When AsRuSb (P21/c, No. 14) is calculated with MACE-MPA-0 (machine-learned potential), the lowest q = 0 optical phonon frequency ν_opt (minus sign if imaginary) is 72.45 cm-1.
We ran r2SCAN with spin–orbit coupling on B2CoMnY (I-4m2, No. 119) and found that its MAE/V is 1.19 MJ/m³, its E_MCA is 0.45 meV per magnetic atom, its anisotropy field Ba is 7.2 T, its hardness parameter κ is 2.92, its theoretical limit of the magnetic energy product (BH)_max is 35 kJ/m³ and its spin-only magnetisation is 0.42 T.
We ran r2SCAN+rVV10 on In–Al–Zn–O glass (24 at.% In, 13 at.% Al, 3.7 at.% Zn and 59.3 at.% O) (remark: a learned potential made the glass) and found that its mean Born charge of Al is 2.77 e, its mean Born charge of In is 3.17 e, its mean Born charge of O is -2.03 e and its mean Born charge of Zn is 2.09 e.
We ran r2SCAN+rVV10 on LaIn3Te4 (R-3m) and found that its avg. Bader charge (La) is 1.67 e, its avg. Bader charge (In) is 0.65 e and its avg. Bader charge (Te) is -0.90 e.
When Al2EuSe4 (Cccm, No. 66) is calculated with r2SCAN+rVV10, the ΔEf is -1.4 eV atom⁻¹.
When C2NTi3 (I4/mmm, No. 139) is calculated with DFT (r2SCAN), the volume is 10 Å³ per atom.
We ran DFT (r2SCAN) on Ge4NiPd3 (Pm, No. 6) and found that its shear modulus is 55.2 GPa, its modulus of elasticity in tension is 146 GPa, its Poisson's ratio is 0.33, its calculated density is 8.98 g/cc, its bulk modulus is 139 GPa and its universal anisotropic index is 1.2.
When Y8Ge3Te5 (R-3m) is calculated with r2SCAN+rVV10, the 400–700 nm absorption cross section per volume of a sphere in water in the small-particle limit is 14 μm²/μm³ and the 700–1350 nm absorption cross section per volume of a sphere in water in the small-particle limit is 5.2 μm²/μm³.
When CuRh3V2 (Cmmm, No. 65) is calculated with DFT (r2SCAN), the vanadium electric field gradient (Vzz) is -0.45 ×10²¹ V/m², the asymmetry parameter η of the V EFG tensor is 0.70, the absolute value of the nuclear quadrupole coupling constant of vanadium is 0.568 MHz, the highest V NQR frequency is 0.115 MHz, the copper electric field gradient (Vzz) is 1.79 ×10²¹ V/m² and the asymmetry parameter η of the Cu EFG tensor is 0.96.
We ran r2SCAN+U+rVV10 on Cl8Fe2KTl (C2/m, No. 12) and found that its magnetic moment is 0.0 μB per atom.
We ran DFT (r2SCAN) on AsP3Si2Zn2 (C2, No. 5) (for T = 600 K) and found that its κL ∥ a (within one 100 nm grain) is 4.4 W/(m K), its lattice thermal conductivity along the b axis within a single 100 nm grain is 4.1 W/(m K) and its grain-interior phonon thermal conductivity parallel to c at 100 nm grain size is 4.3 W/(m K).
When AuGa3Ge2Sr3 (P-62m, No. 189) is calculated with DFT (r2SCAN), the electron occupation of the 4s subshell per germanium atom is 1.6, the occupied Ge 4s band centre relative to EF is -7.97 eV, the electron occupation of the 4p subshell per germanium atom is 3.4 and the occupied Ge 4p band centre relative to EF is -1.75 eV.
When CsSmTe2 (R-3m) is calculated with r2SCAN+rVV10, the in-plane electron effective mass m*ab is 0.41 m_e and the electron effective mass along c is 0.62 m_e.
When Mg4InGaNb2N8 (Pm) is calculated with DFT (r2SCAN), the calculated density is 4.569 g/cc, the average nearest-neighbor distance is 1.993 Å, the lattice parameter a is 5.303 Å, the b-axis lattice constant is 6.749 Å, the unit cell dimension c is 5.885 Å and the conventional unit-cell parameter β is 90.01 °.
We ran r2SCAN with spin–orbit coupling on BaLa2ZnS5 (I4/mcm) and found that its spin splitting of the valence band is 0.00 meV, its VB spin-splitting coefficient α is 0.00 eV Å, its spin-orbit-induced spin splitting in the conduction band is 0.00 meV and its CB spin-splitting coefficient α is 0.00 eV Å.
When Br7IZr3 (P3m1, No. 156) is calculated with r2SCAN+rVV10, the hydrostatic pressure coefficient of the energy gap is -93.1 meV/GPa, the theoretical ∂Eg/∂(ln V) is 1.48 eV, the theoretical volume deformation potential of the minimum direct band gap is 0.49 eV, the logarithmic derivative of the magnetic moment with respect to volume is 0.06 and the bulk modulus is 15.9 GPa.
We ran DFT (r2SCAN) on CdMg2S2Se (Cmc21, No. 36) and found that its Kurtz–Perry effective second-harmonic generation coefficient dKP is 2.66 pm/V, its largest second-harmonic generation d coefficient for all-parallel polarisations is 4.47 pm/V and its Miller's delta is 0.064 pm/V.
When AlCuHo (P-62m, No. 189) is calculated with DFT (r2SCAN), the real permittivity ε′ at 633 nm is -0.92 and the imaginary part of the dielectric constant at a wavelength of 633 nm is 18.
When Zr2ZnN (Cmcm) is calculated with DFT (r2SCAN), the absolute value of the nuclear quadrupole coupling constant of nitrogen is 0.784 MHz and the highest N NQR frequency is 0.610 MHz.
When C2Ta2Zr (Immm, No. 71) is calculated with DFT (r2SCAN), the theoretical energy gap is 0.0 eV.
When quadruple perovskite Cu3NaO12V4 is calculated with DFT (r2SCAN), the sodium electric field gradient (Vzz) is 0.00 ×10²¹ V/m², the copper electric field gradient (Vzz) is -5.87 ×10²¹ V/m², the asymmetry parameter η of the Cu EFG tensor is 0.11, the absolute value of the nuclear quadrupole coupling constant of copper is 31.2 MHz, the highest Cu NQR frequency is 15.6 MHz and the vanadium electric field gradient (Vzz) is 1.33 ×10²¹ V/m².
When N3WY (C2/c, No. 15) (for T = 300 K) is calculated with DFT (r2SCAN), the phonon frequency at which cumulative κ_lat reaches 50% of the total is 53 cm-1 and the phonon frequency at which cumulative κ_lat reaches 90% of the total is 141 cm-1.
When CGaTaTi (P-3m1, No. 164) is calculated with DFT (r2SCAN), the lowest q = 0 optical phonon frequency ν_opt (minus sign if imaginary) is 78.38 cm-1.
When conduction-band electrons in GeMg2P4Sn (I-4, No. 82) is calculated with HSE06 with spin–orbit coupling, the thermoelectric power (TEP) at 600 K with doping of 1e+18 per cubic centimetre is -635 μV K⁻¹, the thermoelectric power (TEP) at 600 K with doping of 1e+19 per cubic centimetre is -438 μV K⁻¹, the thermoelectric power (TEP) at 600 K with doping of 1e+20 per cubic centimetre is -251 μV K⁻¹ and the thermoelectric power (TEP) at 600 K with doping of 1e+21 per cubic centimetre is -110 μV K⁻¹.